Calculations on Mg2ZnBN3 (P63/mmc) with r2SCAN meta-GGA yield a heat capacity C_v at 50 K of 13.3 J/(mol K), a heat capacity C_v at 100 K of 42.7 J/(mol K), a heat capacity C_v at 200 K of 93.1 J/(mol K), a heat capacity C_v at 298 K of 121.1 J/(mol K), a heat capacity C_v at 600 K of 154.0 J/(mol K) and a heat capacity C_v at 1000 K of 165.2 J/(mol K).
Calculations on NbS3-HP (P21/m) with r2SCAN+rVV10 yield a heat capacity C_v at 50 K of 12.4 J/(mol K), a heat capacity C_v at 100 K of 39.6 J/(mol K), a heat capacity C_v at 200 K of 74.0 J/(mol K), a heat capacity C_v at 298 K of 86.4 J/(mol K), a heat capacity C_v at 600 K of 96.0 J/(mol K) and a heat capacity C_v at 1000 K of 98.4 J/(mol K).